At the HSE06 level, VPd2Au (space group P4/mmm, No. 123) shows a bulk modulus of 178 GPa.